formula, space group, case, functional, result
Tl₂Ti(IO₃)₆, R-3, -, DFT (r2SCAN), shortest I–O distance 1.80 Å; shortest Ti–O distance 1.95 Å; shortest Tl–O distance 2.94 Å
K₄PbO₄, P-1, at 300 K, DFT (r2SCAN), lattice thermal conductivity along the a axis within a single 100 nm grain 1.1 W m-1 K-1; grain-interior phonon thermal conductivity parallel to b at 100 nm grain size 0.99 W m-1 K-1; intragranular κ_lat along the c axis (grain size 100 nm) 0.92 W m-1 K-1